Ag₂HgS₂SnTe₂ [C2], F dopant on a Te site by DFT-HSE06 -> transition level above valence band (+1/0) 0.65 eV, transition level below conduction band (+1/0) 0.00 eV
LaSb$_{3}$O$_{9}$ [Cmcm], Ni$_{\mathrm{Sb}}$, at (0, 0.38, 0.59), Wyckoff 8f by r²SCAN with HSE06 band edges (remark: further charges may be stable) -> transition level above valence band (0/-1) 1.21 eV, transition level below conduction band (0/-1) 2.30 eV, transition level above valence band (-1/-2) 2.56 eV, transition level below conduction band (-1/-2) 0.95 eV, transition level above valence band (-2/-3) 3.28 eV